Computed values

[r2SCAN+rVV10] C₁₄H₁₆N₂OPd (space group #2): shortest H–C distance = 1.08 Å, shortest C–O distance = 1.24 Å, shortest N–C distance = 1.33 Å, shortest Pd–C distance = 2.03 Å
[r2SCAN meta-GGA] Na₉LaSi₄S₁₂ (space group #5): shortest Si–S distance = 2.11 Å, shortest Na–S distance = 2.78 Å, shortest La–S distance = 2.91 Å
[r2SCAN meta-GGA] Ca₃Mg₂ (space group #127): closest Mg–Mg contact distance = 3.23 Å, shortest Ca–Mg distance = 3.39 Å
[r2SCAN meta-GGA] Mg₂ZrGa (space group #123): closest Mg–Mg contact distance = 2.95 Å, shortest Zr–Ga distance = 2.95 Å
[r2SCAN meta-GGA] MgMn₂S₄ (space group #74): shortest Mn–S distance = 2.38 Å, shortest Mg–S distance = 2.56 Å
[r2SCAN meta-GGA] Ta6Mo (space group R-3m): closest Ta–Ta contact distance = 2.74 Å, shortest Ta–Mo distance = 2.78 Å
[r2SCAN meta-GGA] ytterbium(II) borohydride (space group #84): shortest B–H distance = 1.21 Å, shortest Yb–H distance = 2.28 Å
[r2SCAN+U] PuNb₂O₈ (space group #12): shortest Pu–O distance = 1.75 Å, shortest Nb–O distance = 1.83 Å
[r2SCAN meta-GGA] WRh₅Pt₆ (space group #71): shortest Rh–Pt distance = 2.67 Å, closest Rh–Rh contact distance = 2.69 Å, shortest W–Rh distance = 2.69 Å, closest Pt–Pt contact distance = 2.73 Å
[r2SCAN meta-GGA] La₄B₃C₄ (space group #10): shortest B–C distance = 1.45 Å, shortest La–C distance = 2.42 Å
[r2SCAN meta-GGA] cesium tetrafluoroaurate (space group #71): shortest Au–F distance = 1.93 Å, shortest Cs–F distance = 2.96 Å
[r2SCAN+U] Cu₃MgCr₄O₁₂ (space group #204): shortest Cu–O distance = 1.86 Å, shortest Cr–O distance = 1.93 Å, shortest Mg–O distance = 2.53 Å
[r2SCAN meta-GGA] Ag4Au5Zn (space group P4/mmm): shortest Au–Zn distance = 2.72 Å, shortest Ag–Au distance = 2.91 Å
[r2SCAN meta-GGA] KAg₂YF₆ (space group #146): shortest Y–F distance = 2.17 Å, shortest Ag–F distance = 2.34 Å, shortest K–F distance = 2.57 Å
[r2SCAN+rVV10] Ca₂EuBi₂ (space group #164): shortest Ca–Bi distance = 3.14 Å, shortest Eu–Bi distance = 3.49 Å
[r2SCAN meta-GGA] Nb₂V₂W (space group #63): closest V–V contact distance = 2.49 Å, shortest V–W distance = 2.65 Å, shortest Nb–V distance = 2.70 Å, closest Nb–Nb contact distance = 2.75 Å
[r2SCAN+rVV10] RbTlAg₂Cl₆ (space group #146): shortest Tl–Cl distance = 2.63 Å, shortest Ag–Cl distance = 2.68 Å, shortest Rb–Cl distance = 3.14 Å
[r2SCAN meta-GGA] Co₂VSi (space group #123): shortest Co–Si distance = 2.31 Å, shortest Co–V distance = 2.58 Å
[r2SCAN meta-GGA] Pd₃Se (space group #63): shortest Pd–Se distance = 2.51 Å
[r2SCAN meta-GGA] Lu₆Ni₂Sn (space group #71): closest Ni–Ni contact distance = 2.45 Å, shortest Lu–Ni distance = 2.65 Å, shortest Lu–Sn distance = 3.00 Å
[r2SCAN+rVV10] KGdSiSe₄ (space group #4): shortest Si–Se distance = 2.24 Å, shortest Gd–Se distance = 2.92 Å, shortest K–Se distance = 3.29 Å
[r2SCAN meta-GGA] Y₂Sc₃Pt₄ (space group #14): shortest Sc–Pt distance = 2.70 Å, shortest Y–Pt distance = 2.90 Å
[r2SCAN+U] K₂CrOF₅ (space group #63): shortest Cr–O distance = 1.57 Å, shortest Cr–F distance = 1.84 Å, shortest K–F distance = 2.78 Å
[r2SCAN+rVV10] GdH₂Br (space group #166): shortest Gd–H distance = 2.20 Å, shortest Gd–Br distance = 2.93 Å